HSE predicts that Br₉Ge₂MnRb₃ (space group #164) has a theoretical energy gap of 2.39 eV.

HSE predicts that CdLa₃O (space group #221) has a theoretical energy gap of 0.00 eV.